DFT results

r2SCAN meta-GGA run on Rb3Cl2Br [P-3m1, no. 164] finished: conventional cell volume (Z = 1) = 227.0 Å³
r2SCAN meta-GGA run on SiS2 [Pnnm, no. 58] finished: conventional cell volume = 103.1 Å³, number of atoms in the cell = 6, volume per atom = 17.18 Å³
PET-MAD-S 1.6+D3(BJ) (machine-learned potential) run on CdAlBiTe [Cm] finished: conventional cell volume (Z = 2) = 264.5 Å³
revPBE run on hcp Ho finished: conventional cell volume (2 atoms) = 64.86 Å³
LAK run on Al2PN [P-4m2] finished: conventional cell volume (4 atoms) = 59.81 Å³
r²SCAN+D3(BJ) run on Mg4CuZn [I422, no. 97] finished: conventional cell volume (12 atoms) = 216.5 Å³, volume per atom = 18.04 Å³
GGA-PBE run on Tl2WCl6 [Fm-3m, no. 225] finished: conventional cell volume (Z = 4) = 1022 Å³
r²SCAN+rVV10 run on Na2Pb2S3 [R-3m] finished: conventional cell volume (hexagonal axes) = 541.4 Å³, number of formula units Z = 3, volume per atom = 25.78 Å³
GGA-PBE run on Ca2TiRuO6 [I4/m, no. 87] finished: conventional cell volume = 231.4 Å³, number of formula units Z = 2
GGA-PBEsol run on monoclinic SrAl2O4 finished: conventional cell volume = 381.4 Å³, number of formula units Z = 4, volume per atom = 13.62 Å³
PET-OMAD-S+D3(BJ) (machine-learned potential) run on ZrNBr [Pmmn] finished: conventional cell volume = 120.6 Å³, number of formula units Z = 2
PET-OMat-S (machine-learned potential) run on Nb3TiC2Ge2 [P3m1, no. 156] finished: conventional cell volume = 114.1 Å³, number of formula units Z = 1
HSE06 hybrid DFT run on Pd6Ni [C2/m] finished: conventional cell volume (Z = 2) = 205.6 Å³
r²SCAN+rVV10 run on In2Te [R-3m, no. 166] finished: conventional cell volume (hexagonal axes) = 544.0 Å³, number of formula units Z = 6, volume per atom = 30.22 Å³
PET-MAD-S 1.6 (machine-learned potential) run on Hf2TiNbN4 [I-4m2, no. 119] finished: conventional cell volume (16 atoms) = 175.2 Å³
r2SCAN meta-GGA run on FeCo5Pd2 [P3m1, no. 156] finished: conventional cell volume (8 atoms) = 96.69 Å³, volume per atom = 12.09 Å³